First-principles data

Within r2SCAN with the coupling to phonons, ScZrMo2C4 (space group P-3m1) (spin-orbit: if heavy) is found to have a r2SCAN electronic specific heat coefficient γ, including any spin-orbit correction of 13.61 mJ/(mol K²).